Within r2SCAN+U, ZnNiF6 (R-3) is found to have a phonon entropy at 50 K of 10.4 J/(mol K), a phonon entropy at 100 K of 41.6 J/(mol K), a phonon entropy at 200 K of 110.4 J/(mol K), a phonon entropy at 298 K of 168.8 J/(mol K), a phonon entropy at 600 K of 291.2 J/(mol K) and a phonon entropy at 1000 K of 389.6 J/(mol K).
Y2CrAgC (P4/mmm) was studied in r2SCAN meta-GGA, where its hull distance equals 14 meV atom⁻¹, its E_coh equals 4.75 eV/atom, its electronic DOS g(EF) equals 0.36 per eV per atom, its unrenormalized Sommerfeld coefficient γ0 equals 4.20 mJ/(mol K²) and its theoretical density equals 5.92 g/cm^3.